{"compound": "InZnSr4", "space_group": "P4/mmm, tetragonal", "method": "GGA-PBEsol", "unit-cell volume (Z = 1) [Å³]": 221.4}
{"compound": "CuAuSr2", "space_group": "R3m, rhombohedral", "method": "GGA-PBEsol", "unit-cell volume (hexagonal axes) [Å³]": 386.7, "number of atoms in the cell": 12}
{"compound": "CV2", "space_group": "P-3m1", "method": "MS0", "unit-cell volume [Å³]": 32.12, "number of atoms in the cell": 3}
{"compound": "Ga4ZnNi", "space_group": "C2/m, monoclinic", "method": "GGA-PBEsol", "unit-cell volume (12 atoms) [Å³]": 192.8, "volume per atom [Å³]": 16.06}
{"compound": "wurtzite GaAs", "space_group": "P6_3mc, hexagonal", "method": "PBEsol+D3(BJ)", "unit-cell volume (4 atoms) [Å³]": 88.07}
{"compound": "InSr3O", "space_group": "Pm-3m, cubic", "method": "LDA+U", "unit-cell volume (5 atoms) [Å³]": 130.9}
{"compound": "PbF2", "space_group": "Fm-3m, cubic", "method": "GGA-PBE", "unit-cell volume [Å³]": 215.4, "number of atoms in the cell": 12}
{"compound": "CsCl-type AgCd", "method": "r²SCAN", "unit-cell volume (2 atoms) [Å³]": 37.51}
{"compound": "hexagonal Gd2O3", "space_group": "P-3m1, trigonal", "method": "rigid-ion Morse (force field)", "unit-cell volume [Å³]": 74.34, "number of atoms in the cell": 5, "volume per atom [Å³]": 14.87}
{"compound": "Ta2CAs", "space_group": "R3m, rhombohedral", "method": "PET-MAD-S 1.6 (machine-learned potential)", "unit-cell volume (hexagonal axes, Z = 3) [Å³]": 169.8}
{"compound": "TiZr5N2", "space_group": "Pmma, orthorhombic", "method": "r²SCAN", "unit-cell volume [Å³]": 558.1, "number of formula units Z": 4}
{"compound": "hexagonal La2O2S", "method": "r²SCAN+rVV10", "unit-cell volume [Å³]": 98.30, "number of atoms in the cell": 5}
{"compound": "K5AgAs2", "space_group": "R-3m", "method": "GGA-PBEsol", "unit-cell volume (hexagonal axes) [Å³]": 760.2, "number of formula units Z": 3, "volume per atom [Å³]": 31.68}
{"compound": "Sc2Mn5", "space_group": "P1", "method": "r²SCAN", "unit-cell volume [Å³]": 353.6, "number of formula units Z": 3}
{"compound": "CrPt12Ga3", "space_group": "P4/mmm", "method": "r²SCAN", "unit-cell volume [Å³]": 238.4, "number of formula units Z": 1, "volume per atom [Å³]": 14.90}
{"compound": "IrKTe2", "space_group": "P-3m1, trigonal", "method": "TM", "unit-cell volume (4 atoms) [Å³]": 110.2}
{"compound": "WNbTaHfC4", "space_group": "Cm, monoclinic", "method": "vdW-DF-cx", "unit-cell volume [Å³]": 178.3, "number of atoms in the cell": 16}
{"compound": "CaY2Ru", "space_group": "P4/mmm", "method": "LAK", "unit-cell volume [Å³]": 118.9, "number of atoms in the cell": 4}
{"compound": "Ag2SrSiTe4", "space_group": "I-42m, tetragonal", "method": "r²SCAN+rVV10", "unit-cell volume (Z = 2) [Å³]": 483.7}
{"compound": "Al5P4As", "space_group": "I-4, tetragonal", "method": "PET-OMat-S+D3(BJ) (machine-learned potential)", "unit-cell volume [Å³]": 414.4, "number of formula units Z": 2}
{"compound": "PbZnS2", "space_group": "P3m1", "method": "optB86b-vdW", "unit-cell volume [Å³]": 104.1, "number of atoms in the cell": 4}
{"compound": "TcZr7Pb8O24", "space_group": "R3, rhombohedral", "method": "HSEsol", "unit-cell volume (hexagonal axes) [Å³]": 1661, "number of formula units Z": 3, "volume per atom [Å³]": 13.84}
{"compound": "ferroelectric TaLiO3", "method": "r²SCAN", "unit-cell volume (hexagonal axes, Z = 6) [Å³]": 315.3, "volume per atom [Å³]": 10.51}
{"compound": "TiNb", "space_group": "Fd-3m", "method": "r²SCAN+rVV10", "unit-cell volume [Å³]": 278.3, "number of atoms in the cell": 16}